First-principles data

orthorhombic CsAmI₃ (Cmcm, No. 63); r2SCAN+rVV10; electron band mass 0.50 m0
triclinic Zn₂GeSiSb₃P (P1, No. 1); DFT (LDA) (remark: doubtful: the gap is so narrow that the bands may be inverted); electron band mass 0.14 m0